Simulation summary

Formula & Space group & Method & Remark & Result \\
\hline
AlTa2W5 & Pm & MACE-MPA-0 (machine-learned potential) & - & cell volume V 130.6 Å³; number of formula units Z 1; volume per atom 16.32 Å³ \\
YMnC2 & P63/mmc & PBEsol & - & cell volume V 91.69 Å³; number of atoms in the cell 8 \\
Y3InSb4O16 & P2 & r2SCAN & - & cell volume V 301.9 Å³; number of formula units Z 1 \\
TlCuSe2 & I-42d & r2SCAN+D3 & - & cell volume V (16 atoms) 404.0 Å³ \\
HgAt & F-43m & LAK & - & cell volume V (Z = 4) 417.5 Å³; volume per atom 52.19 Å³ \\
intermetallic TiW₃ & P4/mmm & SOGGA & - & cell volume V 61.89 Å³; number of atoms in the cell 4 \\
HfSn₂GeO₈ & C2/m & r2SCAN & - & cell volume V 275.5 Å³; number of atoms in the cell 24 \\
Cd₂ZnSeTe₂ & Imm2 & r2SCAN & - & cell volume V 368.7 Å³; number of formula units Z 2 \\
L10 NiPt & P4/mmm & optB86b-vdW & - & cell volume V (2 atoms) 26.29 Å³ \\
TiIr2Al & Fm-3m & PET-OMat-S (machine-learned potential) & - & cell volume V (16 atoms) 232.7 Å³; volume per atom 14.54 Å³ \\
Sn₃S₂Se & P3̄m1 & PET-OMAD-S (machine-learned potential) & - & cell volume V (Z = 1) 146.8 Å³ \\
Mg₂GeTe₄ & I4̄2m & SevenNet-l3i5+D3(BJ) (machine-learned potential) & doubtful: it relaxed to a cell whose proportions differ from the given one's by over 8% & cell volume V 464.1 Å³; number of formula units Z 2; volume per atom 33.15 Å³ \\
MnFe5Ga4 & P4/mmm & HSE06 & doubtful: the cell isn't fully relaxed & cell volume V (Z = 1) 141.1 Å³ \\
intermetallic Ni₃AlSn & P2/m & r2SCAN & - & cell volume V (Z = 12) 797.4 Å³; volume per atom 13.29 Å³ \\
thallium selenoiodide & P4/mnc & r2SCAN & - & cell volume V 859.1 Å³; number of atoms in the cell 22 \\
RbKZn2P2 & P-3m1 & r2SCAN & - & cell volume V 150.6 Å³; number of formula units Z 1; volume per atom 25.10 Å³ \\
sodium copper carbide NaCuC₂ & P4/mmm & r2SCAN & - & cell volume V (Z = 1) 68.04 Å³ \\
intermetallic BaZnGa₃ & I4mm & PBEsol & - & cell volume V 214.1 Å³; number of atoms in the cell 10 \\
manganese antimonide MnSb₃ & Pnma & r2SCAN & - & cell volume V 442.7 Å³; number of formula units Z 4 \\
intermetallic TiCuAl₆ & P4/mmm & r2SCAN & - & cell volume V (Z = 1) 121.1 Å³ \\
BaCdGa3 & I-4m2 & r2SCAN+rVV10 & - & cell volume V 232.7 Å³; number of atoms in the cell 10 \\
intermetallic Ti₅Al₄ & P6₃/mcm & PBEsol & - & cell volume V (18 atoms) 286.7 Å³ \\
hafnium zirconium selenide HfZr₃Se₈ & Pmmm & PBEsol & - & cell volume V 270.1 Å³; number of formula units Z 1; volume per atom 22.51 Å³ \\
rutile zinc fluoride & P4₂/mnm & PBEsol & - & cell volume V (6 atoms) 69.95 Å³ \\
antimony & Pm3̄m & PBE & - & cell volume V (1 atom) 29.87 Å³ \\
Rh₃Pd₃Zn₃InGa₂ & Cmm2 & HSEsol & - & cell volume V 334.4 Å³; number of formula units Z 2 \\
tungsten aluminum gallium sulfide W₂AlGaS₈ & Cm & r2SCAN & - & cell volume V 459.7 Å³; number of atoms in the cell 24 \\
intermetallic TaTiZnGa & I4̄m2 & r2SCAN+SOC & - & cell volume V (8 atoms) 124.3 Å³ \\
intermetallic V₂Ni₂In & P4/mbm & r2SCAN & - & cell volume V 138.7 Å³; number of formula units Z 2 \\
CdGa₄Sb₄S & I4̄ & r2SCAN & - & cell volume V (Z = 2) 562.2 Å³ \\
calcium iridium hydride Ca₂IrH₅ & I4mm & r2SCAN & - & cell volume V 188.0 Å³; number of formula units Z 2; volume per atom 11.75 Å³ \\
hafnium disulfide & Cmc2₁ & rev-vdW-DF2 & - & cell volume V (Z = 4) 267.2 Å³; volume per atom 22.26 Å³ \\